Calculated properties

| Compound | Space group | Theory | Result |
|---|---|---|---|
| Ba2Ti3Ru4O18 | P21/c | r2SCAN | cell volume 650.2 Å³; number of formula units Z 2 |
| Sc2Si | P4/nmm | PBEsol | cell volume (Z = 2) 117.8 Å³; volume per atom 19.63 Å³ |
| BaSrCu3O5 | Amm2 | r2SCAN | unit cell volume (20 atoms) 281.7 Å³; volume per atom 14.08 Å³ |
| Li4SrBi2 | P63/mmc | r2SCANh | volume of the unit cell 344.3 Å³; number of formula units Z 2 |
| Zr4Mo3 | C2/m | PET-OMat-S (machine-learned potential) | unit cell volume (Z = 2) 270.3 Å³ |
| Ba3In4Ge2 | C2/m | r2SCAN | unit cell volume (18 atoms) 593.5 Å³; volume per atom 32.97 Å³ |
| Hf2Se3 | C2/m | r2SCAN | unit cell volume 450.0 Å³; number of formula units Z 4 |
| Mg3ZnO4 | Pm-3m | PET-OMat-S+D3(BJ) (machine-learned potential) | cell volume V 76.03 Å³; number of formula units Z 1 |